Calculated properties

Compound  Space group  Functional  Unit cell volume (hexagonal axes) [Å³]  Number of atoms in the cell
rhombohedral TiNb₃Ru₈Al₄  R-3m, rhombohedral  DFT (PBE)  707.0  48